Calculated properties

Within r2SCAN+rVV10, tetragonal PrSF(001) deposited on cubic Si(100), fit 3 is found to have a minimum atom–atom distance between film and substrate of 2.28 angstrom and an interface dipole of 0.0395 eV.
Within r2SCAN+rVV10, Im-3m Fe(110) on F-43m SiC(110) is found to have a minimum atom–atom distance between film and substrate of 1.95 angstrom and an interface dipole of -0.10 eV.
Within r2SCAN+rVV10, orthorhombic CuTe(001) deposited on monoclinic HfO2(111) is found to have a minimum atom–atom distance between film and substrate of 3.21 angstrom and an interface dipole of -0.546 eV.
I4/mcm W2B(001) on C2/m Al2O3(100) was studied in r2SCAN+rVV10, where its minimum atom–atom distance between film and substrate equals 2.33 angstrom and its interface dipole equals 1.93 eV.
Within r2SCAN+rVV10, D0a Cu3Al(100) deposited on tetragonal AlGaAs2(100) [zincblende (110)] is found to have a minimum atom–atom distance between film and substrate of 2.38 angstrom and an interface dipole of 0.419 eV.
bct In(110) deposited on tetragonal MgH2(100) was studied in r2SCAN+rVV10, where its minimum atom–atom distance between film and substrate equals 2.14 angstrom and its interface dipole equals 0.25 eV.
Within r2SCAN+rVV10, Fm-3m Ag(111) on R-3 BiI3(0001) is found to have a minimum atom–atom distance between film and substrate of 2.98 angstrom.
Within r2SCAN+rVV10, cubic ZrN(100) deposited on cubic La2O3(110) is found to have a minimum atom–atom distance between film and substrate of 2.15 angstrom and an interface dipole of 1.45 eV.
Within r2SCAN+rVV10, orthorhombic Hf3AlN(001) deposited on hexagonal AlN(10-10) is found to have a minimum atom–atom distance between film and substrate of 1.96 angstrom and an interface dipole of 0.407 eV.
Within r2SCAN+rVV10, body-centered cubic Na(100) deposited on cubic SrTe(100) is found to have a minimum atom–atom distance between film and substrate of 3.05 angstrom and an interface dipole of 0.225 eV.
Within r2SCAN+rVV10, P63/mmc Nb2GaC(10-10) on F-43m CdTe(110) is found to have a minimum atom–atom distance between film and substrate of 2.60 angstrom and an interface dipole of -0.105 eV.
face-centered cubic Ag(100) deposited on sodalite-type Ca4Al6O13(100) was studied in r2SCAN+rVV10, where its minimum atom–atom distance between film and substrate equals 2.32 angstrom and its interface dipole equals 2.19 eV.